First-principles data

crystal, space group, theory, EFG tensor eigenvalue Vzz for Pd [×10²¹ V/m²], ηQ(Pd), magnitude of CQ(Pd) [MHz], highest nuclear quadrupole resonance frequency of palladium [MHz]
PuPd2Au4, No. 139, r²SCAN, -3.55, 0.00, 56.6, 17.0